Simulation summary

KLiPO3F·H2O (P21/c) by DFT (r2SCAN) -> vibrational free energy (50 K) 126 meV/atom, vibrational free energy (100 K) 124 meV/atom, vibrational free energy (200 K) 115 meV/atom, vibrational free energy (298 K) 99 meV/atom, vibrational free energy (600 K) 22 meV/atom, vibrational free energy (1000 K) -129 meV/atom
Ba8Sb6Sr (R-3) by r2SCAN+rVV10 -> vibrational free energy (50 K) 13 meV/atom, vibrational free energy (100 K) 3 meV/atom, vibrational free energy (200 K) -32 meV/atom, vibrational free energy (298 K) -80 meV/atom, vibrational free energy (600 K) -270 meV/atom, vibrational free energy (1000 K) -582 meV/atom
O4SrTb2 (Pnma) by DFT (r2SCAN) -> vibrational free energy (50 K) 51 meV/atom, vibrational free energy (100 K) 48 meV/atom, vibrational free energy (200 K) 36 meV/atom, vibrational free energy (298 K) 15 meV/atom, vibrational free energy (600 K) -89 meV/atom, vibrational free energy (1000 K) -285 meV/atom
Se3TeZn4 (R3m) by r2SCAN+rVV10 -> vibrational free energy (50 K) 27 meV/atom, vibrational free energy (100 K) 22 meV/atom, vibrational free energy (200 K) -1 meV/atom, vibrational free energy (298 K) -34 meV/atom, vibrational free energy (600 K) -180 meV/atom, vibrational free energy (1000 K) -433 meV/atom
B2GeMgO6 (C2/c) by DFT (r2SCAN) -> vibrational free energy (50 K) 105 meV/atom, vibrational free energy (100 K) 105 meV/atom, vibrational free energy (200 K) 101 meV/atom, vibrational free energy (298 K) 92 meV/atom, vibrational free energy (600 K) 38 meV/atom, vibrational free energy (1000 K) -84 meV/atom
Cu2HfS5Sr2 (C2/m) by DFT (r2SCAN) -> vibrational free energy (50 K) 32 meV/atom, vibrational free energy (100 K) 28 meV/atom, vibrational free energy (200 K) 9 meV/atom, vibrational free energy (298 K) -21 meV/atom, vibrational free energy (600 K) -156 meV/atom, vibrational free energy (1000 K) -394 meV/atom
H3O2 (C2/c) by r2SCAN+rVV10 -> vibrational free energy (50 K) 220 meV/atom, vibrational free energy (100 K) 219 meV/atom, vibrational free energy (200 K) 212 meV/atom, vibrational free energy (298 K) 202 meV/atom, vibrational free energy (600 K) 149 meV/atom, vibrational free energy (1000 K) 41 meV/atom
Br3CdIn (Pnma) by r2SCAN+rVV10 -> vibrational free energy (50 K) 13 meV/atom, vibrational free energy (100 K) 3 meV/atom, vibrational free energy (200 K) -32 meV/atom, vibrational free energy (298 K) -80 meV/atom, vibrational free energy (600 K) -271 meV/atom, vibrational free energy (1000 K) -583 meV/atom
Dy2OS2 (Pnma) by DFT (r2SCAN) -> vibrational free energy (50 K) 42 meV/atom, vibrational free energy (100 K) 39 meV/atom, vibrational free energy (200 K) 23 meV/atom, vibrational free energy (298 K) -2 meV/atom, vibrational free energy (600 K) -120 meV/atom, vibrational free energy (1000 K) -335 meV/atom
FeLaSi (P4/nmm) by DFT (r2SCAN) -> vibrational free energy (50 K) 33 meV/atom, vibrational free energy (100 K) 29 meV/atom, vibrational free energy (200 K) 9 meV/atom, vibrational free energy (298 K) -20 meV/atom, vibrational free energy (600 K) -154 meV/atom, vibrational free energy (1000 K) -391 meV/atom
SrPo (Fm-3m) by r2SCAN+rVV10 -> vibrational free energy (50 K) 14 meV/atom, vibrational free energy (100 K) 4 meV/atom, vibrational free energy (200 K) -30 meV/atom, vibrational free energy (298 K) -76 meV/atom, vibrational free energy (600 K) -261 meV/atom, vibrational free energy (1000 K) -568 meV/atom
K3Au3As2 (R-3m) by r2SCAN+rVV10 -> vibrational free energy (50 K) 18 meV/atom, vibrational free energy (100 K) 9 meV/atom, vibrational free energy (200 K) -22 meV/atom, vibrational free energy (298 K) -65 meV/atom, vibrational free energy (600 K) -240 meV/atom, vibrational free energy (1000 K) -533 meV/atom